Computed values

Mn2Cr2Te5 (space group R-3m); r²SCAN+rVV10 (remark: the magnetic order is undecided); net magnetic moment 0.00 μB/formula unit
BaLa2ZnSe4S (space group I4/mcm); r²SCAN+rVV10; net magnetic moment 0.00 μB/formula unit
Nb₄Co₄Si₇ (space group #139); DFT-r2SCAN; net magnetic moment 0.00 μB/formula unit
La₂Pd₆Si (space group #225); DFT-r2SCAN; net magnetic moment 0.00 μB/formula unit